Calculated properties

Crystal  Space group  Functional  Remark  Result
Ni(111) in contact with ilmenite-type MgTiO3(10−14)  -  r2SCAN+rVV10  this method failed a lab check: a work of adhesion's change between two substrates  work of separation W_sep 1.24 J/m²; effective work of adhesion min(W_sep, 2γ_metal) 1.24 J/m²; Young's contact angle 120 deg
RbCdP  No. 194  vdW-DF3-opt1  -  lowest zone-centre optic mode frequency (negative when imaginary) 47.19 cm⁻¹
Heusler Co2FeSi  -  SevenNet-0 (machine-learned potential)  -  lowest zone-centre optic mode frequency (negative when imaginary) 168.8 cm⁻¹
Y2Ga2Sn  P4/mbm  DFT (r2SCAN)  -  enthalpy of formation -0.76 eV per atom